DFT results

FRaSe (C2/m) was studied in r2SCAN+rVV10, where its distance to the convex hull equals 0.0 meV/atom, its cohesive energy (E_coh) equals 4.62 eV/atom, its theoretical density equals 6.90 g/cm³ and its formation energy with SOC equals -2.859 eV/atom.
Within r2SCAN, Li4O6OsRh (C2) is found to have a calculated smallest direct band-gap energy Eg,dir of 1.24 eV and a calculated band gap with SOC of 0.89 eV.
BaCaCoLa2 (P4/mmm) was studied in r2SCAN, where its worst-axis resistivity scaling figure of merit ρ0 × λ equals 36.0 ×10⁻¹⁶ Ω m².
Within r2SCAN with HSE06's shift, glassy GeSiSe (atomic ratio Ge:Si:Se = 17:30:53) (remark: a learned potential made the glass) is found to have a RI at 1550 nm of 2.653.
Within HSE06, F8MgMn3 (Pm-3m) is found to have a highest Mn on-site moment magnitude within atom-centered spheres of 4.40 Bohr magnetons.
Within r2SCAN with spin–orbit coupling, Al4GaP5 (Imm2) is found to have a valence-band ΔSO of 0.063 eV, a VB spin splitting of 0.00 meV and a conduction band spin-splitting energy of 0.00 meV.
BaSrF4 (I41/amd) was studied in r2SCAN, where its high-frequency dielectric constant ε∞ equals 2.22, its ionic dielectric constant equals 5.07, its real part of the refractive index equals 1.49, its linear birefringence equals 0.002, its sub-bandgap reflectance equals 0.039 and its electronic polarizability αe equals 7.45 Å³ per formula unit.
Within r2SCAN, Li4Na3Sn2 (P-3m1) is found to have an interband part of Im ε(ω) at a photon energy of 3 eV of 13 and an interband part of Im ε(ω) at a photon energy of 5 eV of 3.6.
Within r2SCAN, RbN3 (P4/mmm) is found to have a V/N of 19.5 Å^3/atom.
Ag2CdS4Si (I-42m) was studied in r2SCAN, where its net magnetic moment μ equals 0.00 Bohr magnetons per atom.
Within r2SCAN+rVV10, an AuSe2Sn3(001) slab (I4/mmm) (outermost layer Se, subsurface Sn) is found to have a surface energy per unit area of 0.38 J m⁻².
Within r2SCAN, the (001) surface of CaPt2Ga2 (I4/mmm) is found to have a work function φ of 2.76 eV.
Within HSE06, the Se 3d5/2 core level of chalcopyrite AgAlSe2 (I-42d) is found to have a core-level binding energy referenced to the VBM of 52.72 eV.
Se3SnTeZr (Cc) was studied in LDA (remark: doubtful: it includes the strain energy of another functional's geometry), where its formation energy referenced to the Cc phases of Zr2Se3Te and Sn2Se3Te equals 43.37 meV/atom.
HgTe8V4 (F-43m) was studied in r2SCAN+rVV10, where its average Bader charge of Hg equals 0.05 e, its average Bader charge of V equals 1.16 e and its average Bader charge of Te equals -0.59 e.
Li2Cu2Si (R-3m) was studied in r2SCAN, where its net magnetic moment μ equals 0.00 Bohr magnetons per atom.
Ni on Cu's site in Cu2Ga2Se3S (C2) was studied in r2SCAN with HSE06 band edges, where its 0–0 transition energy for electron capture starting from charge state +1 equals 0.85 eV, its lattice reorganization energy λ (e⁻ capture, initial q = +1) equals 0.11 eV, its luminescence band maximum for radiative capture of an electron by the defect with charge +1 equals 0.74 eV and its full width at half maximum of the emission band at 300 K for electron capture at charge +1 equals 0.18 eV.
Within r2SCAN with HSE06 band edges, AlGaN2(000-1) with a TaNi3 overlayer (remark: this method failed its lab check) is found to have an n-SBH of 2.17 eV and a p-SBH of 2.01 eV.
CuGa3Ir4La2 (P-4m2) was studied in r2SCAN, where its C_abs/V of a small sphere in water (400–700 nm) equals 14 μm²/μm³ and its C_abs/V of a small sphere in water (700–1350 nm) equals 4.7 μm²/μm³.
Within r2SCAN, the (10-10) surface of La3FeAlS7 (P63) (ending in half a plane of Fe over S) is found to have a surface energy per unit area of 0.65 J m⁻².
Ba5Ga5Ge (P-6m2) was studied in r2SCAN, where its density of states at the Fermi energy equals 0.44 per eV per atom.
Ag5Ba2Se6Y (C2/m) was studied in r2SCAN+rVV10 shifted to the HSE06 gap, where its principal refractive index at 589 nm (25° from a) equals 2.94, its RI at 589 nm (along b) equals 2.96 and its principal index of refraction at λ = 589 nm with vibration direction 29° from c equals 3.01.
Within PBEsol, Hg5Se3Te4Zn2 (R3m) is found to have a calculated band-gap energy of 0.00 eV.
Within r2SCAN, TiFe4Si2 (P42/mnm) is found to have a magnetisation μ0M of 1.15 T and a degree of spin polarisation at the Fermi energy of -35 %.